- SiO₂ (100) [I4̄2d] with an orthorhombic BaAg₂ (011) overlayer: r2SCAN+rVV10 shortest film–substrate distance 2.47 Å
- cubic Si (100) with a cubic KCl (100) overlayer: r2SCAN+rVV10 shortest film–substrate distance 2.27 Å, interface dipole potential -1.72 eV